Simulation summary

When Li2MgGeSe2S2 (C2) is calculated with PBEsol, the unit cell volume is 356.2 Å³, the number of atoms in the cell is 16 and the volume per atom is 22.26 Å³.

We ran r²SCAN on ZrPt2O6 (P-31m) and found that its unit-cell volume is 103.6 Å³ and its number of formula units Z is 1.

We ran optB88-vdW on ZnWS4 (P2/c) and found that its unit-cell volume (12 atoms) is 251.7 Å³ and its volume per atom is 20.97 Å³.

We ran r2SCAN+U on Cr3CoP6Te2O24 (P1) and found that its volume of the conventional unit cell is 452.5 Å³ and its number of atoms in the cell is 36.

We ran r2SCAN+rVV10 on Co2HgS4 (Fd-3m) and found that its volume of the conventional unit cell (56 atoms) is 945.3 Å³.

We ran PET-OMat-S (machine-learned potential) on Al2Ga4P3As3 (Pm) and found that its unit cell volume is 266.7 Å³ and its number of formula units Z is 1.

We ran HSE06 on ZrHfCa2P4 (P2/m) and found that its unit cell volume (8 atoms) is 168.3 Å³.

When indium monobismuthide (P4/nmm) is calculated with LDA, the volume of the unit cell (4 atoms) is 116.5 Å³.

We ran rVV10 on C23H12F3NO6S4 (P-1) and found that its conventional cell volume (Z = 2) is 1090 Å³ and its volume per atom is 11.12 Å³.

We ran r2SCAN+D4 on silicon chloride trifluoride (Cmc2_1) and found that its volume of the unit cell is 353.6 Å³ and its number of atoms in the cell is 20.

We ran r2SCAN+D3(BJ) on AlIn2ScN4 (I-4) and found that its unit-cell volume is 219.1 Å³, its number of atoms in the cell is 16 and its volume per atom is 13.70 Å³.

We ran WC on cubic perovskite barium bismuth oxide and found that its volume of the unit cell (5 atoms) is 84.32 Å³ and its volume per atom is 16.86 Å³.

We ran PBE on Mn12Dy2P7 (P-6) and found that its unit cell volume is 268.4 Å³ and its number of atoms in the cell is 21.

When cesium dibromoiodate(I) (P6_3/mmc) is calculated with PET-MAD-S 1.6+D3(BJ) (machine-learned potential) (remark: doubtful: it relaxed to a cell whose proportions differ from the given one's by over 8%), the unit-cell volume is 486.4 Å³ and the number of atoms in the cell is 8.

We ran PET-OMat-S (machine-learned potential) on LaMg4Ba3 (P4/mmm) and found that its unit cell volume is 309.9 Å³, its number of formula units Z is 1 and its volume per atom is 38.73 Å³.

We ran r²SCAN on Mg4SnS4Te (R3m) and found that its volume of the unit cell (hexagonal axes, Z = 3) is 617.3 Å³.